Fe5Co2Rh [I4/mmm] by r2SCAN (remark: another spin order may be lower) => magnetic moment 18.92 μB/formula unit
GdCu2P2 (gadolinium copper phosphide) [I4/mmm] by MVS (remark: another spin order may be lower) => magnetic moment per formula unit 6.99 μB
SrGa2Sn2 intermetallic [I4/mmm] by r2SCAN => total spin moment 0.00 μB/formula unit
Mn2Br3Cl [C2/m] by r²SCAN+U+rVV10 => total spin moment 0.00 μB per formula unit
Zn2Ga3AlO8 [R-3m] by r2SCAN => net magnetic moment 0.00 μB/formula unit
Li4TiS4 (lithium titanium sulfide) [I-42m] by r²SCAN+rVV10 => total magnetic moment 0.00 μB per formula unit
Mg2Ti3Ga2C2 (magnesium titanium gallium carbide) [P-3m1] by r2SCAN => total spin moment per formula unit 0.00 μB
Sr24Hf6O35Te [P1] by r2SCAN => net magnetic moment 0.00 μB/formula unit
Mn2FeGe3 [Cmmm] by r2SCAN => total magnetic moment per formula unit 6.16 μB
YSbI6 [P312] by PBE+D3 => net magnetic moment 0.00 μB per formula unit
CrSbO4 [P21/c] by r²SCAN+U => total magnetic moment 0.00 μB/formula unit
YSc intermetallic [Cm] by r2SCAN => magnetic moment 0.00 μB per formula unit
Co3Al2Si3O12 [Ia-3d] by PBE+D3 (remark: D3 may have made this false; in its own antiferromagnetic order) => magnetic moment 0.00 μB/formula unit
Ge2SeS [Pmc21] by r²SCAN+rVV10 => net magnetic moment 0.00 μB per formula unit
Zr6B4AsN3 [P-6m2] by r2SCAN => magnetic moment 0.00 μB per formula unit
VPd3Au2 intermetallic [Cmmm] by PBEsol+SOC (remark: not the ground state) => magnetic moment per formula unit 1.55 μB
KHf2BTe2 [P-3m1] by r2SCAN => net magnetic moment 0.00 μB per formula unit
LaPt4B (lanthanum platinum boride) [P6/mmm] by r2SCAN => magnetic moment 0.00 μB per formula unit
AlSi3P [Cc] by r²SCANh => net magnetic moment 0.00 μB per formula unit
CuZnAlS3 (copper zinc aluminum sulfide) [C2221] by r2SCAN => net moment 0.00 μB/formula unit
K2SrPuO4 [P2/m] by r²SCAN+U => total magnetic moment 0.00 μB per formula unit
SnVS3Se [Pm] by HSE06 (remark: another spin order may be lower) => net magnetic moment 1.00 μB/formula unit
Sn2IrO6 (tin iridium oxide) [P42/mnm] by r2SCAN (remark: the magnetic order is undecided) => total spin moment 0.00 μB per formula unit
Rb2SiAs2 [Ibam] by r²SCAN+rVV10 => total spin moment 0.00 μB per formula unit